Simulation summary

Au3 Ca2 Sn4 Zn1 (P-4m2, No. 115) / r2SCAN meta-GGA / volume: 23.6 Å³/atom